Simulation summary

compound & space group & method & result \\
\hline
Sn$_5$V$_6$O$_{24}$ & P1 & DFT (r2SCAN) & electron self-trapping energy 0.88 eV; separation between the self-trapped electron level and the bottom of the conduction band 1.96 eV; depth of the self-trapped electron level on V 1.96 eV \\
NaBa$_2$ReO$_6$ & Fm$\bar{3}$m & DFT (r2SCAN) & electron self-trapping energy 0.24 eV; separation between the self-trapped electron level and the bottom of the conduction band 1.06 eV \\